Li2CuP4O12 [P-1] | r2SCAN | on-site magnetic moment m_Cu: 0.71 μ_B
CoCdF₆ [No. 148] | r2SCAN+U | B_0: 34 GPa